Computed values

Cs2H2SeSO8 (Pc)
functional: SevenNet-0 (machine-learned potential)
cell volume V (Z = 2): 516.9 Å³

AgTaO3 (R-3c)
functional: vdW-DF
cell volume V (hexagonal axes, Z = 6): 384.0 Å³

LaAlGeO5 (C2/c)
functional: PBEsol+D3
cell volume V (32 atoms): 378.7 Å³
volume per atom: 11.83 Å³

GaAg3Sr (I4mm)
functional: r2SCAN+SOC
cell volume V (10 atoms): 226.6 Å³
volume per atom: 22.66 Å³

AlAu (P21/m)
functional: HSE06
cell volume V: 136.3 Å³
number of formula units Z: 4

MoCr2Ba3O9 (P63/mmc)
functional: r2SCAN
cell volume V (30 atoms): 391.8 Å³
volume per atom: 13.06 Å³

C16H12HgN6O4 (P-1)
functional: r2SCAN+rVV10
cell volume V: 810.4 Å³
number of atoms in the cell: 78
volume per atom: 10.39 Å³

Pd5MnSi (P4/mmm)
functional: MACE-MPA-0 (machine-learned potential)
cell volume V: 107.8 Å³
number of atoms in the cell: 7

Hf3GeSi5 (Cmcm)
functional: r2SCAN
cell volume V: 592.6 Å³
number of formula units Z: 4

TiC (Cmmm)
functional: SCAN+rVV10
cell volume V (Z = 2): 42.29 Å³

Nb3Er2Ge4 (Pnma)
functional: r2SCAN
cell volume V: 668.5 Å³
number of formula units Z: 4

Al2K3P3 (P21/m)
functional: r2SCAN+rVV10
cell volume V (Z = 2): 402.7 Å³
volume per atom: 25.17 Å³

In5Al2As5Bi2 (R3m)
functional: PBEsol
cell volume V (hexagonal axes): 1224 Å³
number of atoms in the cell: 42

ZnMgCsBO3Br2 (R3)
functional: r2SCAN
cell volume V (hexagonal axes): 681.2 Å³
number of formula units Z: 3

GeSi2 (P-3m1)
functional: rSCAN
cell volume V: 125.8 Å³
number of atoms in the cell: 6
volume per atom: 20.97 Å³

BaCuSi2As3 (P-62m)
functional: r2SCAN
cell volume V (Z = 2): 360.2 Å³

Mo2TiCrN4 (P2/m)
functional: r2SCAN
cell volume V (Z = 1): 76.90 Å³

WNb2Ta3 (Cmmm)
functional: PET-OMAD-S (machine-learned potential)
cell volume V: 207.0 Å³
number of formula units Z: 2

Ga3Co4Cr (P4/mmm)
functional: HSE06
remark: doubtful
cell volume V (Z = 1): 101.2 Å³

Ca3GaO (Pm-3m)
functional: r2SCAN+rVV10
cell volume V: 107.5 Å³
number of formula units Z: 1

Sc2TeSe (P4/mmm)
functional: PBEsol
cell volume V (4 atoms): 88.62 Å³

TmYO2CN2 (P3m1)
functional: r2SCAN
cell volume V (Z = 1): 94.78 Å³

SnCdTlKS4 (I222)
functional: OFR2
cell volume V: 397.6 Å³
number of atoms in the cell: 16
volume per atom: 24.85 Å³

SrBaTe2 (P4/mmm)
functional: LDA
cell volume V: 151.9 Å³
number of formula units Z: 1

MoSnS3Se (P3m1)
functional: vdW-DF
cell volume V: 142.1 Å³
number of atoms in the cell: 6
volume per atom: 23.68 Å³

Pt4Ti2HfSb4 (I-42m)
functional: r2SCAN
cell volume V (Z = 2): 482.0 Å³
volume per atom: 21.91 Å³

HgCdSTe (P3m1)
functional: Stillinger-Weber (force field)
cell volume V: 116.5 Å³
number of formula units Z: 1

NbIr5Al4 (P4/mmm)
functional: HSE12+SOC
cell volume V: 136.9 Å³
number of atoms in the cell: 10
volume per atom: 13.69 Å³

PtIr (P4/mmm)
functional: r2SCAN
cell volume V: 29.48 Å³
number of atoms in the cell: 2
volume per atom: 14.74 Å³

V2NbTa4 (P21/m)
functional: PET-OMat-S (machine-learned potential)
cell volume V (Z = 2): 237.6 Å³
volume per atom: 16.97 Å³

AlInAg2SSe3 (P1)
functional: PBEsol
cell volume V: 197.4 Å³
number of atoms in the cell: 8

Ac2InSe4I (Pbam)
functional: r2SCAN
cell volume V: 479.8 Å³
number of formula units Z: 2
volume per atom: 29.99 Å³